Calculated properties

| compound | space group | theory | short-range HFX fraction αSR (tuned) [%] | spatial spread of the Wannier orbital on which the hybrid functional is tuned [Å²] |
|---|---|---|---|---|
| HgAgTlTeSe | Cmc21, orthorhombic | an optimally tuned hybrid (PBE-based) | 26.2 | 3.75 |
| cesium potassium bismuth fluoride (CsK2BiF6) | Pmmm, orthorhombic | an optimally tuned hybrid (PBE-based) | 39.5 | 0.85 |